At the DFT (LDA) level, Cu1 La1 O2 [Pmma, #51] shows a unit cell volume (8 atoms) of 121.8 Å³ and a volume per atom of 15.23 Å³.
According to PBE+U, Gd2Ti2O5S2 [I4/mmm] has a conventional cell volume of 338.8 Å³ and a number of atoms in the cell of 22.
At the PET-OMat-S (machine-learned potential) level, Ag6GaSn [P-6m2] shows a volume of the unit cell (Z = 1) of 148.2 Å³.
At the DFT-r2SCAN level, Au1 Li1 Sr1 Zr1 [F-43m, #216] shows a conventional cell volume (Z = 4) of 377.2 Å³.